Simulation summary

## skutterudite cobalt triarsenide
r2SCAN results
CBM effective mass: 1.10 m₀

## K<sub>2</sub>HgTe<sub>2</sub> [I4/mmm, no. 139]
r²SCAN+D3(BJ) results
CBM effective mass: 0.36 m₀

## Ag<sub>2</sub>FeSnSe<sub>4</sub> [Pmn2<sub>1</sub>, no. 31]
r²SCAN+rVV10 results
CBM effective mass: 0.24 m₀

## TbOI [P4/nmm, no. 129]
r²SCAN+rVV10 results
CBM effective mass: 1.60 m₀

## Ag<sub>2</sub>ZnSiSSe<sub>3</sub> [Cm, no. 8]
LDA results
CBM effective mass: 0.10 m₀

## CaGaAlSe<sub>4</sub> [P4/nbm, no. 125]
r²SCAN+rVV10 results
CBM effective mass: 0.37 m₀

## CsRuS<sub>2</sub> [C2/m, no. 12]
r²SCAN+rVV10 results
CBM effective mass: 3.50 m₀

## LiCuFeO<sub>4</sub> [Imma, no. 74]
r²SCAN+U results
CBM effective mass: 2.70 m₀

## Rb<sub>3</sub>YCl<sub>6</sub> [R-3, no. 148]
PBEsol results
CBM effective mass: 0.50 m₀

## K<sub>2</sub>ZrTiO<sub>6</sub> [Cm, no. 8], uniaxial strain ∥ [100]: -0.8%
r2SCAN results
CBM effective mass: 1.69 m₀

## NH4Mg(HSO4)(SO4)·2H2O [P-1]
r²SCAN+rVV10 results
CBM effective mass: 0.53 m₀

## C<sub>6</sub>H<sub>12</sub>N<sub>2</sub>O<sub>8</sub>S<sub>2</sub> [P-1, no. 2]
r²SCAN+rVV10 results
CBM effective mass: 6.40 m₀